Formula  Space group  Method  Result
thallium silver vanadium chloride TlAg2VCl6  P1, no. 1  r2SCAN+U+rVV10  unit cell volume (Z = 1) 245.1 Å³
iridium zinc boride Ir2ZnB2  I4/mmm, no. 139  PBE  unit cell volume (Z = 2) 113.7 Å³; volume per atom 11.37 Å³
TaVNbWO8  Imm2, no. 44  PET-OMat-S (machine-learned potential)  unit cell volume (24 atoms) 291.2 Å³
nickel oxide NiO2  Pnma, no. 62  r2SCAN+U  unit cell volume 107.9 Å³; number of atoms in the cell 12